DFT results

According to r2SCAN+rVV10, C15H11ClO2 [P21] has a unit cell volume of 573.6 Å³, a number of formula units Z of 2 and a volume per atom of 9.890 Å³. According to r2SCANh, NaLiO2 [No. 194] has a unit cell volume (8 atoms) of 79.52 Å³ and a volume per atom of 9.940 Å³. According to r²SCAN, LuAl3O6 [Pnma] has a unit cell volume (Z = 8) of 757.6 Å³. According to r2SCAN+rVV10, YNi2Sb2 [No. 129] has a unit cell volume (10 atoms) of 189.6 Å³. At the rSCAN level, SnSiO4 [No. 65] shows a unit cell volume of 117.9 Å³, a number of formula units Z of 2 and a volume per atom of 9.827 Å³. According to PBEsol, Sn5Ge11 [No. 6] has a unit cell volume (16 atoms) of 421.9 Å³ and a volume per atom of 26.37 Å³. According to r²SCAN, Na3BeF5 [No. 130] has a unit cell volume (36 atoms) of 429.5 Å³. At the r²SCAN level, Ti4In2CN [P-3m1] shows a unit cell volume of 117.4 Å³ and a number of atoms in the cell of 8. At the r²SCAN level, VCoSi [No. 62] shows a unit cell volume of 141.1 Å³ and a number of atoms in the cell of 12. At the PBEsol level, Ba3ZrTi2O9 [No. 99] shows a unit cell volume (Z = 1) of 199.4 Å³ and a volume per atom of 13.29 Å³. At the SevenNet-0 (machine-learned potential) level, CaTiPb2O6 [No. 216] shows a unit cell volume of 548.4 Å³ and a number of formula units Z of 4. At the r²SCAN level, Na3Fe2O6 [No. 5] shows a unit cell volume of 234.7 Å³ and a number of atoms in the cell of 22. According to revPBE, HfGeO4 [P-4m2] has a unit cell volume (6 atoms) of 66.82 Å³. According to r²SCAN, Nb2VMn6 [P1] has a unit cell volume (Z = 2) of 257.9 Å³. At the r²SCAN level, K3HSe2O8 (tripotassium hydrogen diselenate) [No. 15] shows a unit cell volume (56 atoms) of 863.5 Å³ and a volume per atom of 15.42 Å³. According to r²SCAN, ZrNb2AlC2 [No. 166] has a unit cell volume (hexagonal axes, 36 atoms) of 509.0 Å³ and a volume per atom of 14.14 Å³. At the r²SCAN level, diamond cubic Si [Fd-3m] shows a unit cell volume of 160.9 Å³, a number of atoms in the cell of 8 and a volume per atom of 20.12 Å³. According to r²SCAN, CaRhIrSn2 [No. 129] has a unit cell volume of 214.5 Å³ and a number of formula units Z of 2. At the r²SCAN level, CoMnSe4 [No. 10] shows a unit cell volume (6 atoms) of 119.5 Å³. At the r2SCAN+rVV10 level, GaAlSb2 [R3m] shows a unit cell volume (hexagonal axes, 12 atoms) of 346.0 Å³. According to r²SCAN, Ge3Si [No. 187] has a unit cell volume of 176.3 Å³ and a number of atoms in the cell of 8. At the rev-vdW-DF2 level, ZnSnO3 [R3c] shows a unit cell volume (hexagonal axes, Z = 6) of 353.6 Å³ and a volume per atom of 11.79 Å³. At the PBEsol level, Y2O3 (yttrium oxide) [No. 60] shows a unit cell volume (Z = 4) of 276.7 Å³. At the r2SCAN+U level, Zn2Fe3O6 [C2/m] shows a unit cell volume (22 atoms) of 232.5 Å³. At the r²SCAN level, Ag4V2O7 (silver pyrovanadate) [No. 15] shows a unit cell volume (52 atoms) of 733.7 Å³ and a volume per atom of 14.11 Å³. At the PBE level, Lu5Fe2B7 [Cmmm] shows a unit cell volume of 406.6 Å³ and a number of formula units Z of 2. According to PET-MAD-S 1.6 (machine-learned potential), NbP [P63/mmc] has a unit cell volume (Z = 2) of 63.76 Å³. At the HSEsol level, YZn2Sn2 [No. 129] shows a unit cell volume (Z = 2) of 220.6 Å³. At the r²SCAN level, Ag2Mg4Ga2Se3S5 [P1] shows a unit cell volume of 373.8 Å³ and a number of atoms in the cell of 16. According to r²SCAN, BaHg2 [Imma] has a unit cell volume of 380.9 Å³ and a number of atoms in the cell of 12. According to PBE, Sr3TaAs3O [No. 160] has a unit cell volume (hexagonal axes, 24 atoms) of 629.3 Å³. According to r²SCAN, TlBiSe2 (thallium bismuth selenide) [No. 166] has a unit cell volume (hexagonal axes, Z = 3) of 362.2 Å³.